First-principles data

compound	symmetry	theory	result
triclinic Bi2FeO6 (bismuth iron oxide)	#2	r²SCAN	unit cell volume (Z = 2) 271.8 Å³
monoclinic KNaZnO2 (potassium sodium zinc oxide)	#15	HSE	volume of the unit cell (Z = 4) 302.7 Å³
Mg3ZnSe4	Cmmm	GGA-PBEsol	volume of the unit cell (16 atoms) 316.4 Å³; volume per atom 19.78 Å³
SrSc2HfO6	P-6m2	GGA-PBEsol	unit cell volume (10 atoms) 139.5 Å³
tetragonal CaGaN (calcium gallium nitride)	#129	optB86b-vdW	unit cell volume (Z = 2) 94.92 Å³; volume per atom 15.82 Å³
La2Pt2Mg	C2/m	HSE	cell volume V 238.6 Å³; number of atoms in the cell 10
tetragonal IrNiSi4 (iridium nickel silicide)	#123	DFT-LDA	volume of the unit cell 83.14 Å³; number of atoms in the cell 6
tetragonal Hf4MoGa intermetallic	#124	GGA-PBEsol	unit-cell volume (Z = 2) 233.6 Å³